Crystal & Symmetry & Functional & Result \\
\hline
Bi$_2$SrO$_4$ & I4$_1$ & DFT (r2SCAN) & powder d 1.72 pm/V; largest d with pump and harmonic polarised alike 4.06 pm/V; Miller ratio 0.038 pm/V \\
Cs3Ag3Bi2 & R-3m & r²SCAN+rVV10 & calculated least direct gap 1.59 eV; calculated band gap with spin-orbit coupling 1.12 eV \\
NaTlCuBr3 & P21/m & r²SCAN+rVV10 shifted to the HSE06 gap & refractive index at long wavelengths 1.96; electronic permittivity 3.84; refractive index at 589 nm 2.02; birefringence at long wavelengths 0.036; birefringence at 589 nm 0.046; Abbe number 22 \\
Al$_4$Ba & I4/mmm & DFT (r2SCAN) & mean interband ε2 from 800 to 2500 nm 23 \\